Simulation summary

Compound, Symmetry, System, Theory, Remark, Result
trigonal SiO2 (01-11) with a Li2ZrF6 (10-10) overlayer, -, -, r2SCAN+rVV10, -, work of separation 0.437 J m⁻²; shortest interatomic distance across the interface 1.61 Å; interface dipole -0.243 eV
AlSiPo, "R-3m, no. 166", -, r2SCAN+rVV10, -, avg. Bader vol. (Al) 10.0 Å^3; avg. Bader vol. (Si) 27.4 Å^3; avg. Bader vol. (Po) 48.1 Å^3
TlGeBr3, Pnma, -, r2SCAN+rVV10, -, avg. Bader vol. (Tl) 30.0 Å^3; avg. Bader vol. (Ge) 18.1 Å^3; avg. Bader vol. (Br) 33.4 Å^3
ordered Ge0.5Si0.5C, "R3m, no. 160", "[1-100], [0001] shear strain component = +3.6%", DFT (LDA), doubtful: the gap is so narrow that the bands may be crossed or inverted, calculated minimum direct band gap 1.636 eV
U2Mo3Si4, P21/c, "(100) surface, ending in Si over U", DFT-r2SCAN, -, sphere-integrated magnetic moment of the topmost uranium atoms 2.30 μB; sphere-integrated magnetic moment of the topmost molybdenum atoms 0.08 μB
TlHPO3, "P21/c, no. 14", -, DFT-r2SCAN, -, 3p orbital population per P atom (occupied states) 1.6; centroid of the occupied P 3p PDOS (E_VBM = 0) -5.65 eV; 2p orbital population per O atom (occupied states) 5.0; centroid of the occupied O 2p PDOS (E_VBM = 0) -3.41 eV
BaLu2O4 (barium lutetium oxide), "Pnma, no. 62", -, r2SCAN shifted to the HSE06 gap, -, lowest photon energy with direct absorption coefficient α_dir ≥ 1 μm⁻¹ 5.36 eV; calculated absorption onset energy minus bandgap 0.67 eV; lowest photon energy with direct absorption coefficient α_dir ≥ 10 μm⁻¹ 6.52 eV; 589 nm absorption coefficient due to k-conserving transitions 0.00 per μm; ideal solar cell efficiency for a 0.5 μm thick absorber with direct absorption only 0.0 %
Ti-Ta-Sn compound Ti2TaSn, "P4/mmm, no. 123", -, DFT-HSE06, -, lowest ω_opt(Γ) (< 0 if imaginary) 127.8 cm-1
Hf-Fe-Ir-Zn compound HfFeIr4Zn2, "P4/mmm, no. 123", -, DFT-r2SCAN, -, density of electronic states at ε_F 0.19 per eV per atom
beta-silver(I) molybdate, -, -, DFT-r2SCAN, -, average Ag vibrational frequency ω_av 75 cm-1; average Mo vibrational frequency ω_av 276 cm-1; average O vibrational frequency ω_av 388 cm-1
CaSn(H2PO2)6, "R-3, no. 148", -, r2SCAN+rVV10, -, calculated band-gap energy 5.0 eV
trirutile magnesium antimonate, -, at a temperature of 600 K, DFT-r2SCAN, -, third-order force as a percentage of the second-order force for classical thermal displacements 19; four-phonon scattering as a percentage of all scattering of heat-carrying phonons 6; off-diagonal contribution to lattice thermal conductivity in percent 4